Task: estimate the r²SCAN+rVV10 result for BiTeSe in C2/m (remark: without LO-TO splitting).
Answer: highest Γ-point phonon frequency 179 cm⁻¹

Task: estimate the r²SCAN+rVV10 result for W3MoSe2S6 in P3m1 (remark: without LO-TO splitting).
Answer: highest Γ-point phonon frequency 467 cm⁻¹

Q: What does r²SCAN+rVV10 give for BaCa2Se3 in P-3m1 (remark: without LO-TO splitting)?
A: The highest Γ-point phonon frequency is 248 cm⁻¹.

Q: What does DFT-r2SCAN give for LaCuSe2 in P21/c (remark: without LO-TO splitting)?
A: The highest Γ-point phonon frequency is 186 cm⁻¹.